Computed values

Mg2Sc2Zr (I4/mmm), (001) surface, 11.0 Å film by HSE06 (remark: doubtful: it includes the strain energy of another functional's geometry) => γ_surf 0.7 J/m2
(1 1 0)-oriented Al3Zr5 surface (I4/mcm) by r2SCAN => γ_surf 1.8 J/m2
(1 0 -1)-oriented HfSe2S surface (P21/m), top layer S, then 2 Se by r2SCAN+rVV10 => γ_surf 0.3 J/m2
(0 0 1)-oriented BiIrTe surface (P213), 13.0 Å film by r2SCAN+SOC (remark: doubtful: it includes the strain energy of another functional's geometry) => γ_surf 0.9 J/m2
(1 0 -1)-oriented SrBa5O6 surface (C2/m), top layer SrBa5O6, then SrBa5O6 by r2SCAN => γ_surf 0.4 J/m2
(0 1 1)-oriented Zr2HfO surface (Pnna) by r2SCAN => γ_surf 1.9 J/m2
TiW7 (P4/mmm), (113) surface by r2SCAN => γ_surf 3.7 J/m2
(1 1 0)-oriented Cs7Cu7O16 surface (C2/m) by r2SCAN+U => γ_surf 0.1 J/m2
(1 0 2)-oriented Be3Zn2Te5 surface (P21) by r2SCAN => γ_surf 0.3 J/m2
(11-20)-oriented TaHfSi2C4 surface (P3m1), 4.9 Å film by PET-OMat-S (machine-learned potential) => γ_surf 1.8 J/m2
(0001)-oriented CrTiAs surface (P-62m) by r2SCAN => γ_surf 1.6 J/m2
(1 0 1)-oriented Cd2MgAs2 surface (P42/nmc) by r2SCAN+rVV10 => γ_surf 0.6 J/m2
(0 1 0)-oriented monoclinic As2Se3 surface by r2SCAN+rVV10 => γ_surf 0.2 J/m2
YCu2Si2 (I4/mmm), (101) surface, ending in half a plane of Y over Cu by r2SCAN => γ_surf 1.7 J/m2
(1 3 0)-oriented InTl2 surface (Cmmm) by r2SCAN => γ_surf 0.3 J/m2
(0 1 0)-oriented BaSi6N8 surface (Imm2), top layer 2 N, then N by r2SCAN => γ_surf 2.4 J/m2